First-principles data

With r²SCAN+SOC, we obtain for In<sub>6</sub>AsP<sub>2</sub>Sb<sub>3</sub> [C2/m, no. 12] an electronic density of states near the Fermi level (within about 0.4 eV) of 0.434 states/eV per atom.
With HSE06+BSE, we obtain for RbAs4N3O6 [P6/mmm] a lowest direct exciton binding energy of 1.325 eV, a reflectivity at 589 nm of 11.24 % and a refractive index at 589 nm of 2.009.
Calculations on the junction between In<sub>x</sub>Ga<sub>1−x</sub>P (x = 0.5) and GaAs<sub>1−x</sub>Sb<sub>x</sub> (x = 0.0625), coherently strained to (001)-oriented GaAs with HSE06 + SOC yield a conduction band offset E<sub>c</sub>(second layer) − E<sub>c</sub>(first layer) of -0.231 eV, a valence band offset E<sub>v</sub>(first layer) − E<sub>v</sub>(second layer) of -0.575 eV, a calculated E<sub>g</sub>(first layer) of 1.940 eV and a calculated E<sub>g</sub>(second layer) of 1.133 eV.
With r2SCAN, we obtain for WPt<sub>5</sub> [Cmmm, no. 65] a shear modulus of 89.9 GPa, an E-modulus of 243 GPa, a Poisson ratio (ν) of 0.35, a density of 20.9 g/cm³, a bulk modulus B of 276 GPa and a universal elastic anisotropy index of 0.32.
Calculations on tetragonal Al2 Bi1 S4 [P4/nnc] with HSE06 yield a valence band complexity factor N<sub>v</sub>*K* from HSE06 of 2.2, a m<sub>h</sub>* in the lightest direction (HSE06) of 0.88 m0, a largest principal hole effective mass (HSE06) of 2.05 m0, a minimum same-k energy spacing between the topmost valence band and the next near the valence band maximum in HSE06 of 0.00 eV, an assured p-type complexity factor at the HSE06 level of 2.2 and an assured HSE06 hole DOS effective mass of 2.29 m0.
With r²SCAN+rVV10, we obtain for TlCaBr3 [Cmcm] an E above hull of 0.0 meV/atom, an energy of cohesion of 3.59 eV atom⁻¹, a density of 5.07 g/cm³ and an energy of formation including the spin-orbit interaction of -1.747 eV atom⁻¹.
With r2SCAN, we obtain for K<sub>2</sub>Be<sub>2</sub>Si<sub>6</sub>O<sub>15</sub> [Cmc2<sub>1</sub>, no. 36] (remark: signs depend on the cell's orientation) a r<sub>23</sub>^ion of -0.11 pm/V, a r<sub>51</sub>^ion of 0.06 pm/V, a r<sub>13</sub>^ion of 0.05 pm/V, a r<sub>42</sub>^ion of 0.15 pm/V and a r<sub>33</sub>^ion of 0.04 pm/V.
With r2SCAN, we obtain for CoPt<sub>5</sub> [C2/m, no. 12] a N(E<sub>F</sub>) with SOC of 0.98 per eV per atom and a cohesion energy calculated with SO coupling of 5.12 eV atom⁻¹.
With SG4, we obtain for Sc2Au3Zn [P-3m1] an electronic density of states near the Fermi level (within about 0.2 eV) of 0.561 states/eV per atom.
Calculations on Ag<sub>3</sub>TaTe<sub>2</sub>Se<sub>2</sub> [Cmm2, no. 35] with r²SCAN + SOC yield an intrinsic conductivity per unit relaxation time (σ/τ) at T = 900 K of 0.0011 ×10¹⁸ per Ω m s.
Calculations on Au<sub>5</sub>Al [P4/mmm, no. 123] with HSE06 (remark: doubtful: it relaxed to a cell whose proportions differ from the given one's by over 8%) yield an electronic density of states near the Fermi level (within about 0.2 eV) of 0.228 states/eV per atom.
Calculations on AgTe<sub>2</sub>F<sub>9</sub> [P-1, no. 2] with r2SCAN yield an E above hull of 0.0 meV/atom, an energy of cohesion of 3.35 eV atom⁻¹, a density of 4.94 g/cm³ and an energy of formation including the spin-orbit interaction of -2.062 eV atom⁻¹.
With PBE0, we obtain for a nearest-neighbor O<sub>i</sub>–F<sub>O</sub> pair in monoclinic gallium oxide (remark: the host may rearrange around F_O–O_i(+2)) an E<sub>bind</sub> (F<sub>O</sub><sup>+</sup> + O<sub>i</sub><sup>+</sup> -> (F<sub>O</sub>–O<sub>i</sub>)<sup>2+</sup>, isolated defects minus complex) of -0.18 eV.
Calculations on ordered Ga<sub>0.6</sub>Al<sub>0.4</sub>N [I-4m2, no. 119] (under 4 GPa) with r2SCAN yield a lowest zone-centre optic mode frequency (negative when imaginary) of 143.2 1/cm, a mean κ<sub>lat</sub> (T = 300 K) of 116.9 W/m-K, a κ<sub>L</sub> (⊥ c, 300 K) of 139.6 W/m-K and a mean κ<sub>lat</sub> of the monoisotopic crystal at T = 300 K of 129.0 W/m-K. Experiment gives Ga0.6Al0.4N (alloy, P63mc) a thermal conductivity of 25 W/(m K) (300 K, 0.7 um thick HVPE film on sapphire, 3-omega).
Calculations on tetragonal CsAuBr3 perovskite with r²SCAN + SOC (remark: The undoped crystal's own electrons and holes change the coefficient by 10 μV/K or more up to 10¹⁹ per cm³ at 600 K and up to 10¹⁹ at 900 K, and the second set's often at heavier doping and lower temperature too. Those values hang on the gap, and on giving electrons and holes the same relaxation time. r2SCAN usually makes a gap too narrow. HSE06 gives these bands a gap of 0.72 eV) yield an intrinsic conductivity per unit relaxation time (σ/τ) at T = 300 K of 0.0032 ×10¹⁸ per Ω m s, an intrinsic conductivity per unit relaxation time (σ/τ) at T = 600 K of 0.37 ×10¹⁸ per Ω m s and an intrinsic conductivity per unit relaxation time (σ/τ) at T = 900 K of 2.1 ×10¹⁸ per Ω m s.
Calculations on Na<sub>2</sub>LaNpO<sub>6</sub> [P2<sub>1</sub>/c, no. 14] with r2SCAN yield a calculated band-gap energy of 1.41 eV.
Calculations on monoclinic Ce1 Cl6 Tl2 [P2_1/c] with r²SCAN + SOC yield a bandgap (r2SCAN, SOC included) of 1.32 eV.
Calculations on the Zr<sub>Ti</sub><sup>0</sup> defect in Zr<sub>2</sub>TiS<sub>6</sub> [P-3m1, no. 164] (36-atom host supercell, chemical potentials taken from the elemental phases) with LDA (remark: doubtful: it includes the strain energy of another functional's geometry) yield an energy of formation of -1.15 eV.
With r2SCAN, we obtain for BaCa<sub>2</sub>Au<sub>6</sub> [Immm, no. 71] a maximum ρλ over the transport axes of 26.2 ×10⁻¹⁶ Ω m².
With PBEsol, we obtain for Sr<sub>3</sub>La<sub>3</sub>P<sub>3</sub>TeSe<sub>2</sub> [Cm, no. 8] a harmonic mean of the directional hole effective masses of 0.583 m0, a G<sub>VRH</sub> of 33.90 GPa, a Hill Young's modulus E<sub>H</sub> of 84.49 GPa, a max. Γ phonon freq. (computed cell) of 255.3 1/cm, a SrLaPSe–SrLaPTe mixing energy (R3m endmembers as reference) of 8.353 meV/atom and a Hill-averaged Poisson ratio of 0.246.
Calculations on orthorhombic yttrium orthoferrite with r²SCAN+U yield an electron effective mass m* of 4.00 m0.
Calculations on La<sub>4</sub>O<sub>4</sub>SeS<sub>2</sub>(101) [Amm2, no. 38] with r2SCAN yield a surface formation energy of 0.72 J/m².
With a learned potential, we obtain for a-Se<sub>0.415</sub>Ge<sub>0.37</sub>Ga<sub>0.13</sub>S<sub>0.085</sub> a density of 4.561 g/cm³, a number density n of 38.449 atoms/nm³ and a mean coordination number of 3.165.
With r²SCAN+rVV10, we obtain for SrCa<sub>2</sub>YSe<sub>4</sub> [P2/m, no. 10] a lightness in the CIE L*a*b* color space of 37, a CIELAB red-green coordinate a* of -1, a CIELAB b* of -13 and a CIELAB chroma C* of 13.